r2SCAN+rVV10 gives a-As5Ge10Te85 (remark: a learned potential made the glass) a harmonic phonon specific heat at 500 K of 0.207 J/g·K and a harmonic phonon specific heat at 600 K of 0.208 J/g·K. r2SCAN+rVV10 predicts that amorphous Si84Mg16 oxynitride with 30% N (remark: a learned potential made the glass) has a harmonic phonon specific heat at 500 K of 0.981 J/g·K and a harmonic phonon specific heat at 600 K of 1.05 J/g·K.